1. In5PSb4 in Cmmm: PBEsol volume of the conventional unit cell 515.3 Å³, number of formula units Z 2, volume per atom 25.76 Å³